| Crystal | Space group | System | Theory | Result |
|---|---|---|---|---|
| CsTe4 | P21/c, #14 | - | HSEsol | net magnetization 0.00 Bohr magnetons per atom |
| GaPSeS3 | P1, #1 | selenium vacancy defect | r²SCAN with HSE06 band edges | (-1/-2) charge transition level above the VBM 2.30 eV; (-1/-2) charge transition level below the CBM 0.83 eV |